SnPt3S8 (P-3m1), sheet, 1 layer by PBE+D3(BJ) -> cleavage energy 0.5 J m⁻²
calcite-type TiBO3 (R-3c), kelvin: 600 by PBEsol+DMFT on the frontier bands at 600 K, paramagnetic -> Eg from paramagnetic frontier-band DMFT 3.0 eV, screened local moment along a single axis in paramagnetic frontier-band DMFT 1 μB, instantaneous local moment √⟨m_z²⟩ from DMFT for the frontier bands 1 μB
AlTeBr3Cl4 (R3) by r2SCAN+D4 -> enthalpy of formation -1.1 eV/atom
Ca4SeO3 (Pm-3m) by WC (remark: doubtful: it includes the strain energy of another functional's geometry) -> ΔH_mix relative to CaO (Fm-3m) and CaSe (Fm-3m) 387.6 meV atom⁻¹
Sc3CNF2 (P21/m) by Slack's formula on r2SCAN+rVV10's elastic constants -> lattice thermal conductivity at 300 K from the Slack model 5.1 W/m·K
BaPtGa3 (I4mm) by r2SCAN+rVV10 -> width of the spectral range with hyperbolic behavior 0.00 eV, C* value in CIELAB colour space 13, color coordinate L* 85, CIELAB a* -3, CIE b* 13, lowest of the three principal plasma energies 4.16 eV
copper(II) sulphide (F-43m) by PBEsol with the coupling to phonons -> Sommerfeld constant γ 5.93 mJ/(mol K²)
V2OF5 (Ima2) by r2SCAN+U -> enthalpy of formation -3.0 eV/atom